* NdCu3Fe4O12 in Im-3: r2SCAN+U conventional cell volume (40 atoms) 405.6 Å³
* Sc3BiN in Pm-3m: MS2 volume of the unit cell (Z = 1) 90.90 Å³
* cubic Pb2NbZrO6 in Fm-3m: PBE volume of the unit cell 566.1 Å³, number of atoms in the cell 40
* monoclinic Co3NiCu4 in C2: EAM (force field) unit-cell volume (16 atoms) 182.6 Å³
* trigonal GaSiO3 in P-31m: PBEsol unit-cell volume (10 atoms) 115.5 Å³
* Cs2SbAs2 in C2/m: r2SCAN+rVV10 volume of the conventional unit cell 818.6 Å³, number of formula units Z 4
* orthorhombic Cs2HgCl in Cmcm: r2SCAN+rVV10 cell volume V (Z = 4) 719.4 Å³
* cubic hafnia in Fm-3m: PBE unit cell volume (12 atoms) 129.3 Å³